DFT results

formula  space group  method  cell volume V (14 atoms) [Å³]
Cs2In2As2O  C2/m  DFT-HSE06  424.6